Computed values

CaCu2In5 (Immm) by r2SCAN meta-GGA => worst-axis ρ_0λ 23.3 ×10⁻¹⁶ Ω m²
Pd5TlSb (P4/mmm) by r2SCAN meta-GGA => worst-axis ρ_0λ 37.7 ×10⁻¹⁶ Ω m²
MgNi2H3 (Cmce) by r2SCAN meta-GGA => worst-axis ρ_0λ 23.1 ×10⁻¹⁶ Ω m²
Sc4AgZn3 (P4/mmm) by r2SCAN meta-GGA => worst-axis ρ_0λ 15.0 ×10⁻¹⁶ Ω m²
Ni3Rh2Pt3 (Immm) by r2SCAN meta-GGA => worst-axis ρ_0λ 9.39 ×10⁻¹⁶ Ω m², spin polarization of the current -5 %
Cr2Co3Zn (P4/mmm) by r2SCAN meta-GGA => worst-axis ρ_0λ 34.7 ×10⁻¹⁶ Ω m², spin polarization of the current 24 %
Ca8Mg2Al (Imm2) by r2SCAN meta-GGA => worst-axis ρ_0λ 34.2 ×10⁻¹⁶ Ω m²
BaRhPtIn2 (P4/nmm) by r2SCAN meta-GGA => worst-axis ρ_0λ 36.5 ×10⁻¹⁶ Ω m²
CaC2-type LuC2 by r2SCAN meta-GGA => worst-axis ρ_0λ 11.7 ×10⁻¹⁶ Ω m²
BaAu6Ga2Ge2 (P-1) by r2SCAN meta-GGA => worst-axis ρ_0λ 28.2 ×10⁻¹⁶ Ω m²
Zr6GeTe2 (P-62m) by r2SCAN meta-GGA => worst-axis ρ_0λ 31.4 ×10⁻¹⁶ Ω m², spin polarization of the current -6 %
Pd8Au2Sn (C2/m) by r2SCAN meta-GGA => worst-axis ρ_0λ 17.7 ×10⁻¹⁶ Ω m²
Ag3SiF8 (C222) by r2SCAN meta-GGA => worst-axis ρ_0λ 921 ×10⁻¹⁶ Ω m², spin polarization of the current -100 %
La4Ag3 (I4/mmm) by r2SCAN meta-GGA => worst-axis ρ_0λ 33.0 ×10⁻¹⁶ Ω m², spin polarization of the current -7 %
CaMg2Rh2 (P4/mbm) by r2SCAN meta-GGA => worst-axis ρ_0λ 22.9 ×10⁻¹⁶ Ω m²
W2PdPt8 (C2/m) by r2SCAN meta-GGA => worst-axis ρ_0λ 19.3 ×10⁻¹⁶ Ω m²
HfZr2Sb3 (Cmcm) by r2SCAN meta-GGA => worst-axis ρ_0λ 34.7 ×10⁻¹⁶ Ω m², spin polarization of the current -1 %
NiZn6 (Cmcm) by r2SCAN meta-GGA => worst-axis ρ_0λ 20.0 ×10⁻¹⁶ Ω m²
Ca2Au7Zn12 (P-3) by r2SCAN meta-GGA => worst-axis ρ_0λ 19.0 ×10⁻¹⁶ Ω m²
Ba3PI2 (C2/m) by r2SCAN+rVV10 => worst-axis ρ_0λ 42.7 ×10⁻¹⁶ Ω m²
La3Ir5Al6 (Pmmn) by r2SCAN meta-GGA => worst-axis ρ_0λ 64.6 ×10⁻¹⁶ Ω m²
YScP2 (R-3m) by r2SCAN meta-GGA => worst-axis ρ_0λ 65.8 ×10⁻¹⁶ Ω m²
AgRhSe4 (P2/m) by r2SCAN meta-GGA => worst-axis ρ_0λ 349 ×10⁻¹⁶ Ω m²
ThCr4Al8 (I4/mmm) by r2SCAN meta-GGA => worst-axis ρ_0λ 45.1 ×10⁻¹⁶ Ω m²